DFT results

At the r2SCAN meta-GGA level, monoclinic intermetallic FeCo3 [P21/m] shows a magnetic moment of 2.1 μB/atom.
At the r2SCAN+rVV10 level, monoclinic C6H4Cl2CuN2 [P21/c] shows a magnetic moment of 0.1 μB/atom.
According to r2SCAN meta-GGA, tetragonal Li2Cu9NiGa4S16 [I-42m] has a magnetic moment of 0.1 μB/atom.
At the DFT (PBEsol) level, LiVO3 [R3c] shows a magnetic moment of 0.0 μB/atom.
At the r2SCAN meta-GGA level, tetragonal BeZnSi2As4 [P-42c] shows a magnetic moment of 0.0 μB/atom.
At the r2SCAN+U level, monoclinic CaLaBiFeO6 [Pc] shows a magnetic moment of 0.4 μB/atom.
According to r2SCAN+rVV10, monoclinic LiTlPuCl5 (lithium thallium plutonium chloride) [C2/c] has a magnetic moment of 0.6 μB/atom.
At the r2SCAN meta-GGA level, rhombohedral Mg2In3CrS8 (magnesium indium chromium sulfide) [R-3m] shows a magnetic moment of 0.0 μB/atom.
According to r2SCAN meta-GGA, orthorhombic LiGaB2O5 [Ima2] has a magnetic moment of 0.0 μB/atom.
According to DFT (PBEsol), TiCrIrZn [F-43m] (-3% uniaxial strain along [001]) has a magnetic moment of 0.7 μB/atom.
According to r2SCAN meta-GGA, orthorhombic LaAmS3 (lanthanum americium sulfide) [Pnma] has a magnetic moment of 1.2 μB/atom.
According to r2SCAN meta-GGA, ZnAl2SiN4 [I-4] has a magnetic moment of 0.0 μB/atom.
At the r2SCAN meta-GGA level, Ag2Pd14Te9 [I4/m] shows a magnetic moment of 0.0 μB/atom.
At the r2SCAN+U level, tetragonal Mg4Ni2SiO8 [I4/mmm] shows a magnetic moment of 0.0 μB/atom.
At the vdW-DF-C09 level, hexagonal CsMnBr3 (cesium manganese bromide) [P63/mmc] (remark: not the ground state) shows a magnetic moment of 1.0 μB/atom.
According to DFT (PBEsol), Co [P4132] (-3.6% biaxial strain in the (001) plane, other dimensions held) has a magnetic moment of 1.6 μB/atom. Measurements on unstrained Co (P63/mmc) find a saturation moment per atom of 1.72 μB (bulk).